DFT results

| compound | symmetry | method | result |
|---|---|---|---|
| cubic InLiNi$_{4}$ | F$\bar{4}$3m, cubic | DFT-PBEsol | net moment 0.00 μB/formula unit |
| monoclinic AgNa$_{2}$O$_{4}$Sb | P2/c, monoclinic | DFT-PBEsol | magnetic moment 0.00 μB per formula unit |